crystal; experimental value; functional; remark; hole barrier [eV]
amorphous Si0.8Zn0.2O1.8 on a GaN substrate; -; r²SCAN with hybrid band edges; a learned potential made the glass; 2.47
BiOI monolayer/Zn(10-10); -; r²SCAN+rVV10 with HSE06 band edges; this method failed a lab check: a barrier's change between two contacts, against spectra; 2.363
Co3Al on an amorphous ZrO2 substrate; -; r²SCAN with HSE06 band edges; "a learned potential made the glass; doubtful"; 3.83
Mo3Nb on amorphous Al2O3; -; r²SCAN with HSE06 band edges; "a learned potential made the glass; doubtful"; 4.33
crystalline Zr3MoC4 on an amorphous HfO2 substrate, with 2 O/nm² at the interface; -; r²SCAN with HSE06 band edges; "a learned potential made the glass; doubtful"; 4.353
Hf3Pb on an amorphous HfO2 substrate; -; r²SCAN with HSE06 band edges; "a learned potential made the glass; doubtful"; 4.369
Re3Ti on amorphous HfO2; -; r²SCAN with HSE06 band edges; "a learned potential made the glass; doubtful"; 4.03
crystalline Cu3Pd on amorphous Al2O3 with 4.5 O/nm² between them; -; r²SCAN with HSE06 band edges; "a learned potential made the glass; doubtful"; 2.298
Ru3Ta on an amorphous HfO2 substrate; -; r²SCAN with HSE06 band edges; "a learned potential made the glass; doubtful"; 3.717
largely disordered BaMg on an amorphous HfO2 substrate, with 4.5 O/nm² at the interface; -; r²SCAN with HSE06 band edges; "a learned potential made the glass; doubtful"; 4.611
Os3Zn on an amorphous Al2O3 substrate; -; r²SCAN with HSE06 band edges; "a learned potential made the glass; doubtful"; 4.056
crystalline TaC on an amorphous ZrO2 substrate, with 4.5 O/nm² at the interface; -; r²SCAN with HSE06 band edges; "a learned potential made the glass; doubtful"; 2.772
crystalline AuNb on an amorphous ZrO2 substrate; -; r²SCAN with HSE06 band edges; "a learned potential made the glass; doubtful"; 3.91
Ir3Sr on amorphous ZrO2; -; r²SCAN with HSE06 band edges; "a learned potential made the glass; doubtful"; 4.251
amorphous SiO2 on GaN; the interface of GaN with SiO2: valence band offset = 3.2 eV (GaN's edge is the higher, jet vapour deposited SiO2, F-N plot); r²SCAN with hybrid band edges; a learned potential made the glass; 2.934
Ir3Y on an amorphous SiO2 substrate; -; r²SCAN with HSE06 band edges; "a learned potential made the glass; doubtful"; 5.384